Computed values

[PBEsol] RuSc5N6 in P-3m1, trigonal: unit cell volume = 129.1 Å³, number of formula units Z = 1, volume per atom = 10.76 Å³
[r²SCAN] PbCs2O3 in Cmcm, orthorhombic: unit cell volume = 543.4 Å³, number of atoms in the cell = 24